formula & symmetry & system & method & remark & surface energy [J/m²] \\
\hline
AgTe3 & R-3m & (10-17) surface & r2SCAN+rVV10 & - & 0.30 \\
B1 BaTe(110) surface & - & - & r2SCAN & - & 0.45 \\
Ta3WNi2N(112) surface & I4_1/amd, no. 141 & non-spin-polarized & r2SCAN & - & 3.10 \\
NaCd2InS4(10-11) surface & R32, no. 155 & - & r2SCAN+rVV10 & - & 0.16 \\
Fe4Ir(110) surface & I4/m, no. 87 & top layer Fe, then Fe and Ir & r2SCAN & - & 2.59 \\
NaSn2As2(0001) surface & R-3m, no. 166 & - & r2SCAN+rVV10 & - & 0.67 \\
BaHf7RuO16 & P1 & (2-12) surface & r2SCAN & may be polar & 1.01 \\
inverse spinel NiFe2O4 & Imma & (110) surface & r2SCAN+U+rVV10 & - & 1.75 \\
SrMg2Ir(100) surface & Cmcm, no. 63 & top layer SrMg2Ir, then SrMg2Ir & r2SCAN & - & 0.99 \\
zinc-blende GaSb(110) surface & - & - & r2SCAN & - & 0.57 \\
Mg3NbRh4(001) surface & Pmmm, no. 47 & - & r2SCAN & - & 1.62 \\
Ru2NbGe & I4/mmm & (102) surface & r2SCAN & - & 1.94 \\
Sc3CdN(110) surface & Pm-3m, no. 221 & - & r2SCAN & - & 1.85 \\
ordered Hf0.5Ti0.5O2(111) surface & P2_12_12, no. 18 & - & r2SCAN & - & 1.24 \\
V5O6 & P-1 & (112) surface & r2SCAN & - & 1.31 \\
Cu2GeTeS2(110) surface & Imm2, no. 44 & top layer half a plane of Te, then Cu & r2SCAN & - & 0.51 \\